Crystal, Space group, Method, Remark, Total magnetic moment [μB per formula unit]
Ca6SnO8, Fm-3m, DFT-r2SCAN, -, 0.00
naquite (iron monosilicide), -, DFT (LDA), -, 0.00
Ta3GaC, Pm-3m, DFT-r2SCAN, -, 1.36
C15 ZrCo2, -, revPBE, -, 1.09
CrMoSi4C6, P3m1, DFT-HSE06, another spin order may be lower, 2.03
ScBiFe2O6, R3, r2SCAN+rVV10, other calculations of this phase find no net moment, 7.05
Co6In2CN, Fm-3m, DFT-r2SCAN, another spin order may be lower, 6.93
sulvanite-type copper vanadium selenide, -, DFT-r2SCAN, -, 0.00
MgNbFe2, Fm-3m, DFT (LDA), another spin order may be lower, 0.52
Bh CoPt, P-6m2, DFT-r2SCAN, -, 2.30
Na2Fe2OSe2, I4/mmm, DFT-HSE06, other calculations of this phase find no net moment, 8.00
iron(II) oxide (FeO), Fm-3m, DFT (LDA), other calculations of this phase find no net moment, 4.0
MnCo4Cd2In, Pmmm, DFT-r2SCAN, another spin order may be lower, 9.87
AgFeF3, Cmmm, r2SCAN+U, -, 0.00
KCuSe, R3m, DFT-r2SCAN, -, 0.00
MgZnO2, Pna21, DFT-HSE06, -, 0.00
Mn2MoO6, P312, r2SCAN+U, -, 2.00
ErCuO3, R-3c, OFR2, not the ground state, 2.99
RbCuAlN2, P-4m2, HSEsol, another spin order may be lower, 1.0
Bi5Ga2O12, C2/m, DFT-r2SCAN, -, 0.97
Ba2LaBiSe2, I4/mmm, DFT-PBE, -, 0.00
Ba(OH)2·H2O, Pm, r2SCAN+rVV10, -, 0.00
Tb4As2Se3, Cm, r2SCANh, 4f moments left out, 0.00
CaCu4P2, P42/mnm, DFT-r2SCAN, -, 0.00
β-HgS, F-43m, r2SCAN+rVV10, -, 0.00
KIr3Te8, P-1, DFT-r2SCAN, -, 0.00
B20 nickel monosilicide, P213, DFT-PBE, -, 0.00
Gd6As2P3Te, C2/m, DFT-HSE06, another spin order may be lower, 42.41
TiZr2MoN4, P3m1, DFT-HSE06, another spin order may be lower, 1.48
BiMnO4, P2/c, r2SCAN+U, -, 0.00
B2 TiCu, Pm-3m, MS2, -, 0.94
BiSb3S6, Pmc21, r2SCAN+rVV10, -, 0.00